DFT results

- ZnMnO3 (space group R-3): r2SCAN+rVV10 unit-cell volume (hexagonal axes) 288.9 Å³, number of formula units Z 6, volume per atom 9.630 Å³